Within DFT-r2SCAN, SrAgPoF (space group P4/nmm, #129) is found to have a field gradient Vzz (Po) of 33.3 ×10²¹ V/m², a field gradient's asymmetry (Po) of 0.00, a field gradient Vzz (F) of -1.01 ×10²¹ V/m² and a field gradient's asymmetry (F) of 0.00.
Rb2Li2PaTe4 (space group C2/m, #12) was studied in r2SCAN+rVV10, where its field gradient Vzz (Rb) equals -1.42 ×10²¹ V/m², its field gradient's asymmetry (Rb) equals 0.02, its quadrupole coupling size (Rb) equals 4.60 MHz, its highest NQR line (Rb) equals 2.30 MHz, its field gradient Vzz (Li) equals -0.03 ×10²¹ V/m² and its field gradient's asymmetry (Li) equals 0.39.